At the PBEsol level, AlGdPd in Pnma (remark: other calculations of this phase find no net moment) shows a total magnetic moment per formula unit of 7.15 μB.